First-principles data

alpha-WNbLiO6 by DFT-r2SCAN → C11 219 GPa, C12 130 GPa, C13 59.7 GPa, C33 158 GPa, C44 45.5 GPa, C66 172 GPa
Y2Ga2Al (space group C2/m) by DFT-r2SCAN → C44 68.1 GPa, C55 51.0 GPa, C66 62.5 GPa, C15 -5.8 GPa, C25 2.7 GPa, C35 1.0 GPa
RuInCa2O6 (space group C2/m) by DFT-r2SCAN → C11 263 GPa, C12 91.2 GPa, C13 136 GPa, C22 259 GPa, C23 126 GPa, C33 272 GPa
Au2Cs2Se3 (space group C2/c) by r2SCAN+rVV10 → C11 29.6 GPa, C12 10.2 GPa, C13 11.3 GPa, C22 26.5 GPa, C23 17.0 GPa, C33 26.6 GPa
C19H24N4O2 (space group P1) by r2SCAN+rVV10 → C24 1.9 GPa, C25 0.6 GPa, C26 1.5 GPa, C34 -2.1 GPa, C35 -3.8 GPa, C36 -0.2 GPa
CoSnGe (space group F-43m) by DFT-r2SCAN → C11 181 GPa, C12 89.9 GPa, C44 29.9 GPa
AuAgBaGeS4 (space group C2) by r2SCAN+rVV10 → C11 86.7 GPa, C12 29.4 GPa, C13 37.6 GPa, C22 53.7 GPa, C23 28.0 GPa, C33 73.2 GPa
Rb6HgSe4 (space group P63mc) by r2SCAN+rVV10 → C11 36.1 GPa, C12 16.7 GPa, C13 14.9 GPa, C33 20.1 GPa, C44 9.4 GPa
CoSr2BaF8 (space group P2/m) by r2SCAN+U → C11 93.4 GPa, C12 51.1 GPa, C13 52.2 GPa, C22 121 GPa, C23 51.7 GPa, C33 126 GPa
Ag2SbPS4 (space group Cm) by DFT-r2SCAN → C44 0.5 GPa, C55 10.1 GPa, C66 13.3 GPa, C15 5.6 GPa, C25 1.2 GPa, C35 -4.1 GPa
LaCaSi2 (space group Pmc21) by DFT-r2SCAN → C11 128 GPa, C12 29.3 GPa, C13 40.6 GPa, C22 118 GPa, C23 37.9 GPa, C33 119 GPa
PdNi3Ti2HfAs4 (space group Pm) by DFT-r2SCAN → C11 211 GPa, C12 105 GPa, C13 96.8 GPa, C22 223 GPa, C23 111 GPa, C33 266 GPa